Simulation summary

## Sn2Ni3Pt3 (P-4m2)
DFT (PBEsol) results
cell volume V (8 atoms): 114.9 Å³